{"formula": "rhombohedral Sc6VO12", "sg": "R-3", "xc": "DFT-r2SCAN", "remark": "has imaginary modes", "largest imaginary phonon frequency [cm^-1]": -288}
{"formula": "MgMoO4", "sg": "I41/amd", "xc": "DFT-r2SCAN", "remark": "has imaginary modes", "largest imaginary phonon frequency [cm^-1]": -68, "upper limit of the phonon spectrum [cm^-1]": 973, "highest LO phonon frequency at Γ [cm^-1]": 973}
{"formula": "orthorhombic Sr5Al2F16", "sg": "Ccce", "xc": "DFT-r2SCAN", "remark": "has imaginary modes", "largest imaginary phonon frequency [cm^-1]": -18, "upper limit of the phonon spectrum [cm^-1]": 685, "highest LO phonon frequency at Γ [cm^-1]": 685}
{"formula": "Sr2CuF7", "sg": "C2/c", "xc": "DFT-r2SCAN", "remark": "has imaginary modes", "largest imaginary phonon frequency [cm^-1]": -15, "upper limit of the phonon spectrum [cm^-1]": 687, "highest LO phonon frequency at Γ [cm^-1]": 682}
{"formula": "orthorhombic ScRh3O6", "sg": "Cmmm", "xc": "DFT-r2SCAN", "remark": "has imaginary modes", "largest imaginary phonon frequency [cm^-1]": -160}